Calculated properties

r2SCAN gives cubic Ce3InC (Pm-3m, no. 221) a L* value of 75, a redness (a*) of 0.00, a yellowness (b*) of 8 and a C*ab of 8. r2SCAN predicts that monoclinic SrZrGe2O7 (C2, no. 5) (remark: signs depend on the cell's orientation) has a SHG coefficient d14 of -1.06 pm/V, a SHG coefficient d23 of 1.01 pm/V, a SHG coefficient d22 of -0.72 pm/V and a SHG coefficient d16 of -0.54 pm/V. r2SCAN+rVV10 gives tetragonal Ba3GeO (P42/nmc, no. 137) a mass per unit volume of 5.46 g/cm^3, a signed distance to the hull of all other phases (positive above) of 6 meV per atom and an E_coh of 4.27 eV per atom. r2SCAN+rVV10 gives 1L-GeS on an Au (100) electrode an energy per unit area to separate the interface into unrelaxed slabs of 1.020 J/m^2, an interlayer spacing at the contact of 2.503 Å, a WF of the contact of 5.186 eV and an E_vac(with sheet) − E_vac(without sheet) of -0.774 eV. r2SCAN predicts that Dy4Rh7Ge6 (Im-3m) has a σ_abs/V for a small spherical nanoparticle in water at λ = 400–700 nm of 13 μm²/μm³ and a σ_abs/V for a small spherical nanoparticle in water at λ = 700–1350 nm of 4.1 μm²/μm³. r2SCAN+rVV10 gives monoclinic C11H14ClNO2 (P21, no. 4) a band gap pressure coefficient of -113 meV/GPa, a theoretical dE_g/d ln V of 1.35 eV, a theoretical volume deformation potential of the minimum direct band gap of 0.88 eV and a bulk modulus under hydrostatic loading of 11.9 GPa. PBEsol gives Ba2SiGeTe6 (P1) an alloy formation enthalpy from the P-1 parent compounds BaSiTe3 and BaGeTe3 of 1.501 meV per atom. r2SCAN+rVV10 gives tetragonal Hf3NbRe3Os (P4mm, no. 99) a mass per unit volume of 16.95 g/cm^3, a signed distance to the hull of all other phases (positive above) of 15 meV per atom, an E_coh of 7.90 eV per atom and a total density of states (TDOS) at EF of 0.54 per eV per atom. r2SCAN+rVV10 gives the tetragonal AgCdZnAlS4 (103) surface (I-4, no. 82) a surface formation energy of 0.7 J/m^2. r2SCAN shifted to the HSE06 gap gives triclinic CsGaUO2(PO4)2 (P-1, no. 2) a direct absorption edge (α = 1 μm⁻¹) of 4.80 eV, a theoretical E_onset − Eg of 0.19 eV, a direct absorption edge (α = 10 μm⁻¹) of 5.13 eV, an α_dir(589 nm) of 0.00 per μm and an ideal PCE at 0.5 μm absorber thickness (direct transitions only) of 0.0 %. HSE06 gives a native Nb interstitial in tetragonal DyNbO4 (remark: further charges may be stable; 4f levels left out) a (5+/3+) thermodynamic transition level above the valence band edge of 2.86 eV, a (5+/3+) thermodynamic transition level below the conduction band edge of 2.60 eV, a (3+/2+) thermodynamic transition level above the valence band edge of 3.19 eV, a (3+/2+) thermodynamic transition level below the conduction band edge of 2.27 eV, a (2+/+) thermodynamic transition level above the valence band edge of 3.30 eV and a (2+/+) thermodynamic transition level below the conduction band edge of 2.16 eV. r2SCAN+rVV10 gives C18H12N2O (Pc) a 2p orbital population per N atom (occupied states) of 3.3 and a centre of gravity of the occupied N 2p states with respect to the top of the valence band of -5.12 eV. r2SCAN+rVV10 gives tetragonal BaPdZnSb2 (P4/nmm, no. 129) a volume per atom of 25 Å^3/atom. r2SCAN+rVV10 gives Ba6RhAs2Cl3 (C2/m) an effective mass of holes in the b direction of 5.9 m0, a hole effective mass along [100] of 6.6 m0 and a hole effective mass mh* normal to the (001) plane of 16 m0. r2SCAN predicts that orthorhombic Sc2Pt2In (Immm, no. 71) has an average partial charge on scandium by Bader partitioning of 1.63 e, an average partial charge on platinum by Bader partitioning of -1.68 e and an average partial charge on indium by Bader partitioning of 0.11 e. r2SCAN+U shifted to the HSE06 gap predicts that monoclinic Mn7Si3O14 (P21, no. 4) has a refractive index at 589 nm at 5° to the c axis of 2.02, a real part of the refractive index for E ∥ b at 589 nm of 2.06 and a principal refractive index at 589 nm (axis close to the bc-plane normal) of 2.14. r2SCAN predicts that hexagonal Sc6RhTe2 (P-62m, no. 189) (remark: has imaginary modes; without LO-TO splitting) has a top zone-centre optical mode of 258 cm⁻¹. r2SCAN predicts that W2Fe6SiGe3 (I4mm) (+1.2% biaxial strain in the (001) plane) has an electronic DOS in a window of about ±0.4 eV centered on the Fermi energy of 0.530 states/eV per atom, an energy difference ΔE with respect to the unstrained lattice of 4.342 meV per atom and a ⟨σ∥⟩ (tension positive) of 4.975 GPa. r2SCAN+U gives monoclinic BaFe2TiO6 (Cm, no. 8) a largest local moment of 3.94 Bohr magnetons, a μ_0M_s of 0.24 T and an energy by which FM order is favored over the best competing order of -196 meV per magnetic atom. r2SCAN+rVV10 gives Ti0.85Bi0.08Si0.07O1.96 glass (remark: a learned potential made the glass) an average Bi Born effective charge Z* of 4.81 e, an average O Born effective charge Z* of -2.60 e, an average Si Born effective charge Z* of 4.02 e and an average Ti Born effective charge Z* of 5.19 e. HSE06 + SOC predicts that electrons in ScAs3S6 (P21/m) has a thermopower S with 1e+18 carriers/cm³ at 900 K of -610 μV/K, a thermopower S with 1e+19 carriers/cm³ at 900 K of -414 μV/K and a thermopower S with 1e+20 carriers/cm³ at 900 K of -219 μV/K. r2SCAN predicts that hexagonal ScFe4B (P6/mmm, no. 191) has a B0 of 162 GPa. PBEsol predicts that monoclinic ThRu2Os2As10P2 (C2/m, no. 12) has a theoretical VBM–CBM gap of 0.2 eV. r2SCAN predicts that hexagonal Ba3InTc2O9 (P63/mmc, no. 194) has a resistivity × MFP, worst axis of 863 ×10⁻¹⁶ Ω m². optB86b-vdW predicts that trigonal Ca2In2S5 (P-3m1, no. 164) has a ΔEf of -1.3 eV per atom. r2SCAN+U predicts that NiFeF4 (Pnc2) has a Ni–F nearest-neighbor distance of 2.00 Å and a Fe–F nearest-neighbor distance of 2.03 Å. r2SCAN gives Pd5Bi3 (Cmcm) an average QTAIM atomic volume of Pd of 18.0 Å3 and an average QTAIM atomic volume of Bi of 21.5 Å3. r2SCAN gives monoclinic La5Ni (Cm, no. 8) a normalized volume derivative of the magnetic moment, (V/M)(dM/dV) of 3.63 and a bulk modulus under hydrostatic loading of 18.6 GPa. r2SCAN predicts that Ca3AgAl8 (R3m) has an interband ε2 at 0.5 eV of 92, an interband ε2 at 0.75 eV of 45, an interband ε2 at 1 eV of 37, an interband ε2 at 1.25 eV of 30, an interband ε2 at 1.5 eV of 26 and an interband ε2 at 2 eV of 19. r2SCAN predicts that SrMgPt (Pnma) has a strontium 4d density of states at the Fermi energy per eV per strontium atom of 0.34 and a platinum 5d density of states at the Fermi energy per eV per platinum atom of 0.096. r2SCAN+rVV10 predicts that rhombohedral MgPTe3 (R-3, no. 148) has an electric field gradient Vzz at Te of 78.7 ×10²¹ V/m² and a η of the EFG at Te of 0.04. N12 gives cubic V2Ti2O7 (Fd-3m, no. 227) a ΔEf of -2.3 eV per atom.